Calculated properties

At the r²SCAN+U+rVV10 level, Cl$_{5}$CrKMn in C2/c, monoclinic shows a magnetisation of 0.056 T.
At the DFT (r2SCAN) level, N$_{4}$Na$_{2}$NpPa in P2/m, monoclinic shows a nearest neighbours (Np–N) of 2.14 Å, a nearest neighbours (Pa–N) of 2.19 Å and a nearest neighbours (Na–N) of 2.66 Å.